r2SCAN+D3(BJ) run on ZrPdIn2 (P4/mmm) finished: N(E) within ~0.2 eV of EF = 0.375 states/eV per atom, average vF = 6.520 10⁵ m/s
HSE12s run on Os3Pd4 (C2/m), in the Fe3Pd4 lattice finished: N(E) within ~0.2 eV of EF = 0.811 states/eV per atom
DFT-PBEsol run on (11-20) LaYGa2Al2 surface (P-3m1), slab thickness = 4.3 Å finished: N(E) within ~0.2 eV of EF = 0.485 states/eV per atom
DFT-HSE06 run on W2Ge (P-3m1) finished: N(E) within ~0.2 eV of EF = 0.408 states/eV per atom, average vF = 7.762 10⁵ m/s
TPSS run on FeAlSi2 (Cmcm) finished: N(E) within ~0.2 eV of EF = 0.357 states/eV per atom
TM run on ZrPb (Cmcm) finished: N(E) within ~0.2 eV of EF = 0.573 states/eV per atom, average vF = 3.152 10⁵ m/s
DFT-PBEsol run on ReCo2Ge (Fm-3m), in the MnCo2Ge lattice finished: N(E) within ~0.2 eV of EF = 1.663 states/eV per atom, average vF = 1.922 10⁵ m/s, spin polarisation in the vicinity of the Fermi level = -30.95 %, largest on-site spin moment = 0.447 μB
DFT-r2SCAN run on ZrNi2Si5 (I4/mmm) finished: N(E) within ~0.2 eV of EF = 0.561 states/eV per atom
DFT-PBEsol run on In2Si (Fm-3m) (remark: doubtful) finished: N(E) within ~0.2 eV of EF = 0.212 states/eV per atom
DFT-r2SCAN run on Ca2Cd3Cu2 (C2/m), biaxial ε∥ = -0.8%, (001) plane finished: N(E) within ~0.2 eV of EF = 0.422 states/eV per atom, energy difference ΔE with respect to the unstrained lattice = 0.713 meV per atom, half-trace of the in-plane stress tensor (compression negative) = -0.618 GPa
DFT (LDA) run on NaCl-type indium monophosphide, +2.4% uniaxial deformation along [110], cell otherwise fixed finished: N(E) within ~0.2 eV of EF = 0.556 states/eV per atom, average vF = 7.449 10⁵ m/s, energy difference ΔE with respect to the unstrained lattice = 4.748 meV per atom, axial stress under uniaxial loading (tensile positive) = 2.965 GPa
DFT-HSE06 run on LaNiGe2Sn (I4mm) finished: N(E) within ~0.2 eV of EF = 0.209 states/eV per atom
DFT-PBEsol run on RuAgP (F-43m) finished: N(E) within ~0.2 eV of EF = 0.529 states/eV per atom, average vF = 5.676 10⁵ m/s, Voigt–Reuss–Hill shear modulus = 47.35 GPa, isotropic Young's modulus in the Voigt–Reuss–Hill (VRH) scheme = 130.9 GPa, elastic modulus C11 = 266.6 GPa, elastic modulus C12 = 145.5 GPa
DFT-r2SCAN run on Ba2AuO3 (Immm) finished: N(E) within ~0.2 eV of EF = 0.071 states/eV per atom
DFT-r2SCAN run on InGa3AsSb3 (R3m) finished: N(E) within ~0.2 eV of EF = 0.042 states/eV per atom
DFT (LDA) run on ZrWVN2 (Cc) finished: N(E) within ~0.2 eV of EF = 0.506 states/eV per atom